First-principles data

r2SCAN predicts that ScMn2 Laves phase (non-spin-polarized) has an E_f of 0.2 eV per atom.

r2SCAN+rVV10 gives orthorhombic Bi2CuInSe5 (Cmc2_1) an E_f of -0.4 eV per atom.

r2SCAN+rVV10 predicts that triclinic Ag2PbNpBr8 (P-1) has an E_f of -1.1 eV per atom.

B3LYP predicts that RhSi (P21/c) has an E_f of -0.8 eV per atom. In experiments on RhSi (P213), the formation enthalpy is -122.17 kJ/mol.